monoclinic Zr6N5 in C2/m, B interstitial | DFT (r2SCAN) | binding energy for single-B insertion 1.09 eV | V(host + one B atom) − V(host) 4.6 Å^3 | difference in total cell magnetic moment (with minus without one interstitial B atom) 0.00 Bohr magnetons